Computed values

Task: estimate the r²SCAN result for monoclinic Ba₂CuAu₆In (C2/m, No. 12).
Answer: Ba 5p electron count per atom (filled states) 6.0, centroid of the occupied Ba 5p PDOS (EF = 0) -14.18 eV, Cu 3d electron count per atom (filled states) 9.8, centroid of the occupied Cu 3d PDOS (EF = 0) -2.68 eV, Au 5d electron count per atom (filled states) 9.8 and centroid of the occupied Au 5d PDOS (EF = 0) -4.50 eV

Task: estimate the r²SCAN result for Li2Ba2US5 (C2/m).
Answer: principal EFG component Vzz at the Li site 0.098 ×10²¹ V/m², quadrupole asymmetry parameter for lithium 0.73, Li quadrupolar coupling constant CQ (absolute value) 0.095 MHz, highest ν_NQR(Li) 0.052 MHz, principal EFG component Vzz at the Ba site 7.28 ×10²¹ V/m² and quadrupole asymmetry parameter for barium 0.55

Task: estimate the HSE result for cubic Na₆HgCl₈ (Fm3̄m, No. 225).
Answer: computed Eg 4.00 eV

Task: estimate the PBEsol+DMFT at 600 K with a fixed double counting, paramagnetic result for Co2As (Amm2).
Answer: band gap of the paramagnetic state from DMFT 0.0 eV, effective mass enhancement from dynamical mean-field theory 1.86, linear specific-heat coefficient γ (DMFT, per f.u.) 20.6 mJ/(mol K²), maximum DMFT instantaneous local moment √⟨m_z²⟩ 1.53 μ_B and largest PM-state long-lived site magnetic moment along one axis calculated with DMFT 0.68 μ_B